| Crystal | Space group | Method | Remark | Result |
|---|---|---|---|---|
| Sc4GaN5 | I4/m | MACE-MPA-0 (machine-learned potential) | - | conventional cell volume (20 atoms) 222.4 Å³ |
| PtNi3Si4 | Pm | DFT-PBE | - | unit cell volume 104.3 Å³; number of atoms in the cell 8 |
| HfSnS2 | R-3m | HISS | - | unit-cell volume (hexagonal axes, 12 atoms) 284.1 Å³ |
| YZnGe | P6<sub>3</sub>/mmc, No. 194 | DFT-r2SCAN | - | unit-cell volume (12 atoms) 241.7 Å³; volume per atom 20.14 Å³ |
| Mg3Mn3Se4Te2 | P3m1 | DFT-r2SCAN | not the ground state | volume of the conventional unit cell 338.1 Å³; number of formula units Z 1 |
| BaPtSn | P-6m2 | MACE-MPA-0 (machine-learned potential) | - | cell volume V 92.32 Å³; number of formula units Z 1 |
| Na3Os5Pb2 | P-3m1 | DFT-r2SCAN | - | unit cell volume (Z = 8) 1713 Å³; volume per atom 21.41 Å³ |
| Sc<sub>4</sub>TeS<sub>5</sub> | C2, No. 5 | r2SCANh | - | unit-cell volume 451.2 Å³; number of formula units Z 2; volume per atom 22.56 Å³ |
| Y<sub>2</sub>AuP<sub>2</sub>O | C2/m, No. 12 | DFT-r2SCAN | - | cell volume 448.6 Å³; number of atoms in the cell 24; volume per atom 18.69 Å³ |
| TiMoCu<sub>2</sub> | P4mm, No. 99 | EAM (force field) | doubtful: it relaxed to a cell whose proportions differ from the given one's by over 8% | conventional cell volume 58.47 Å³; number of formula units Z 1 |
| Li5ReO6 | C2/m | SevenNet-0 (machine-learned potential) | - | cell volume V (Z = 2) 216.6 Å³; volume per atom 9.023 Å³ |
| NaAgCl2 | P4/mmm | DFT-r2SCAN | - | volume of the unit cell 86.32 Å³; number of atoms in the cell 4 |
| Ti<sub>2</sub>Au<sub>2</sub>AlTl | P-4m2, No. 115 | DFT-r2SCAN | - | unit cell volume (6 atoms) 119.6 Å³; volume per atom 19.94 Å³ |
| L12 NiPt<sub>3</sub> | - | DFT-r2SCAN | - | volume of the conventional unit cell (4 atoms) 57.12 Å³ |
| alunite (KAl<sub>3</sub>(SO<sub>4</sub>)<sub>2</sub>(OH)<sub>6</sub>) | - | r2SCAN+rVV10 | - | volume of the unit cell (hexagonal axes) 715.3 Å³; number of atoms in the cell 78 |
| NaIrSe<sub>2</sub> | R-3m, No. 166 | PET-OMAD-S (machine-learned potential) | - | unit cell volume (hexagonal axes, Z = 3) 241.8 Å³ |
| Ca4Se3O | Pm-3m | DFT (LDA) | - | volume of the unit cell (8 atoms) 175.8 Å³; volume per atom 21.98 Å³ |
| CuSc<sub>2</sub>TaN<sub>4</sub> | P6<sub>3</sub>/mmc, No. 194 | DFT-r2SCAN | - | unit cell volume 214.7 Å³; number of atoms in the cell 16; volume per atom 13.42 Å³ |
| cubic perovskite potassium tin iodide | - | MACE-MPA-0 (machine-learned potential) | - | volume of the unit cell 244.0 Å³; number of atoms in the cell 5 |
| Cu<sub>2</sub>Cd<sub>2</sub>SSe<sub>3</sub> | Cmmm, No. 65 | PET-MAD-S 1.6 (machine-learned potential) | - | unit cell volume (16 atoms) 312.4 Å³ |
| CoNiGaAs | Pmn2<sub>1</sub>, No. 31 | DFT-r2SCAN | - | cell volume V (8 atoms) 105.7 Å³; volume per atom 13.21 Å³ |
| PbCdOCl2 | P21/c | DFT-HSE06 | - | volume of the unit cell 471.7 Å³; number of formula units Z 4 |
| Li<sub>4</sub>ZnO<sub>3</sub> | Cm, No. 8 | r2SCANh | - | cell volume 145.1 Å³; number of formula units Z 2; volume per atom 9.070 Å³ |
| PdCuZnAl | F-43m, No. 216 | PET-OMat-S (machine-learned potential) | - | volume of the conventional unit cell (16 atoms) 221.6 Å³ |